| Formula | Space group | Method | Remark | Result |
|---|---|---|---|---|
| TaV2/Ga2AsSb(110) | - | r2SCAN with HSE06 band edges | this method failed its lab check | E_c − E_F at the interface -0.02 eV; E_F − E_v at the interface 0.43 eV |
| ZrAgZn | P6_3/mmc | DFT-r2SCAN | - | real dielectric function ε_1(633 nm) -13; imaginary part of the relative permittivity at 633 nm 32 |